DFT results

compound & symmetry & method & result \\
\hline
PbCd$_3$Se$_3$Te & Pmm2 & PBEsol & volume of the conventional unit cell 257.6 Å³; number of atoms in the cell 8 \\
platinum ruthenium nickel silicide PtRuNi$_2$Si$_2$ & P4mm & r2SCAN & volume of the conventional unit cell (6 atoms) 73.89 Å³ \\